Calculated properties

At the rVV10 level, TaVIn (space group Imma) shows a density of electronic states g(E) within roughly 0.2 eV on either side of the Fermi level of 0.846 states/eV per atom.
At the DFT-LDA level, In3BN2P2 (space group P-4m2) (+1.5% biaxial strain parallel to (001), zero out-of-plane strain) shows a density of electronic states g(E) within roughly 0.2 eV on either side of the Fermi level of 0.116 states/eV per atom.
At the HSE06 hybrid DFT level, DyRh2Si2 (space group I4/mmm) shows a density of electronic states g(E) within roughly 0.2 eV on either side of the Fermi level of 0.294 states/eV per atom, a near-E_F spin polarization of 1.43 % and a max. atomic spin moment m_s of 5.067 μ_B. Experiment gives DyRh2Si2 (I4/mmm) an ordered moment of 9.9 μB (for Dy, neutron diffraction).
At the DFT (PBEsol) level, the (11-20) surface of BaCa2Zn2Ga2 (space group R-3m) (6.8 Å film) shows a density of electronic states g(E) within roughly 0.2 eV on either side of the Fermi level of 0.863 states/eV per atom.